GGA-PBEsol predicts that Sr_K in perovskite KNiF₃ [Pm3̄m, no. 221] (site fraction 1/6) (remark: doubtful) has a total spin magnetic moment of the cell of 0.001 Bohr magnetons and a highest spin magnetic moment among all atomic sites of 1.442 Bohr magnetons.
r²SCAN+rVV10 predicts that F substituting for O (site 3 of 3) in La2CrO6 [C2/c] (1 in 24) has a total spin magnetic moment of the cell of 1 Bohr magnetons and a highest spin magnetic moment among all atomic sites of 0.776 Bohr magnetons.
MS-B86bl gives a neutral Sr interstitial in Sr2Zn2Sb2O [P63/mmc] (42-atom cell) (remark: doubtful) a total spin magnetic moment of the cell of 0.433 Bohr magnetons and a highest spin magnetic moment among all atomic sites of 0.008 Bohr magnetons.
r²SCAN predicts that Te_S (site 2 of 3) in V₅S₈ [C2/m, no. 12] (site fraction 1/16) (remark: doubtful: the moment doesn't fit the electron count, so bands are partly filled on this k-mesh) has a total spin magnetic moment of the cell of 6.535 Bohr magnetons and a highest spin magnetic moment among all atomic sites of 1.882 Bohr magnetons.
r²SCAN gives N_O in Sr₃AlO₄H [I4/mcm, no. 140] (site fraction 1/16) a total spin magnetic moment of the cell of 1 Bohr magnetons and a highest spin magnetic moment among all atomic sites of 0.635 Bohr magnetons.
r²SCAN+D3(BJ) predicts that a neutral Tl vacancy in Rb2KTlI4 [P2/m] (32-atom cell) has a total spin magnetic moment of the cell of 1 Bohr magnetons and a highest spin magnetic moment among all atomic sites of 0.095 Bohr magnetons.
LDA predicts that Se_Cl in BaO₆Cl₂ [Fdd2, no. 43] (site fraction 1/8) has a total spin magnetic moment of the cell of 1.001 Bohr magnetons and a highest spin magnetic moment among all atomic sites of 0.199 Bohr magnetons.
GGA-PBEsol predicts that Au_Mg in MgC₂ [P4₂/mnm, no. 136] (site fraction 1/16) has a total spin magnetic moment of the cell of 1 Bohr magnetons and a highest spin magnetic moment among all atomic sites of 0.335 Bohr magnetons.